Simulation summary

Cd3Zn3SeTe5 [P2/m], under an applied pressure of 3 GPa
functional: DFT-PBEsol
mean density of states in a window of roughly ±0.4 eV centred on EF: 0.367 states/eV per atom

MgCu4P2 [P42/mnm], (001) in-plane biaxial strain of -2.4%
functional: DFT-PBEsol
min. optical phonon freq. at Γ (imag. as negative): 87.66 cm^-1

Na2MgSn [P63/mmc]
functional: HSE06+D3
total magnetic moment per atom: 0.0 μB/atom

ytterbium(II) iodide [Pnnm], under +5.4% shear between [001] and [100]
functional: EV93
remark: 4f levels left out
median optical transition energy: 7.274 eV

CsAg3S2 [C2/m]
functional: r²SCAN + SOC
remark: The undoped crystal's own electrons and holes change the coefficient by 10 μV/K or more up to 10¹⁸ per cm³ at 600 K and up to 10¹⁹ at 900 K, and the second set's often at heavier doping and lower temperature too. Those values, of which some even have their sign reversed, hang on the gap, and on giving electrons and holes the same relaxation time. r2SCAN usually makes a gap too narrow. HSE06 gives these bands a gap of 1.31 eV
ratio of electrical conductivity to relaxation time at 600 K without doping: 0.0050 ×10¹⁸ per Ω m s
ratio of electrical conductivity to relaxation time at 900 K without doping: 0.090 ×10¹⁸ per Ω m s

Nb6FeRh [Pm-3]
functional: DFT-r2SCAN
ΔHf: -0.2 eV per atom

Na2SnGeCl6 [R3], ε_[1-100] = -0.5%, uniaxial
functional: DFT (LDA)
calculated direct band gap: 2.611 eV

Sr2ZnPdO5 [Cmc21]
functional: DFT-HSE06
calculated bandgap: 1.9 eV

(V0.125Nb0.875)2O5 [C2/c], random alloy
functional: DFT-HSE06
calculated bandgap: 3.6 eV

Na3PaTi2Te6 [C2/m]
functional: r²SCAN+rVV10
mean Bader effective charge QB of Na: 0.85 e
mean Bader effective charge QB of Pa: 1.86 e
mean Bader effective charge QB of Ti: 1.36 e
mean Bader effective charge QB of Te: -1.19 e

CrNb2O6 [C2/c], T = 300 K
functional: r²SCAN+U
lattice thermal conductivity κL in the a direction: 3.7 W/m·K
lattice contribution to the b-axis thermal conductivity: 4.8 W/m·K
lattice thermal conductivity along the c axis: 7.7 W/m·K

Mg3RhIr2Ga3 [P-62m]
functional: DFT-r2SCAN
Vzz(Mg): -1.29 ×10²¹ V/m²
Mg-site field-gradient asymmetry parameter: 0.65
absolute value of the nuclear quadrupole coupling constant of magnesium: 6.20 MHz
maximum magnesium nuclear quadrupole resonance (NQR) frequency: 1.74 MHz
Rh-site field-gradient asymmetry parameter: 0.00